DFT results

crystal; space group; system; functional; phonon cutoff energy [meV]
B3 MgS; -; n-type carriers; PBEsol on HSE06 bands; 54
Cu6Zn; R-3; -; r2SCAN meta-GGA; 31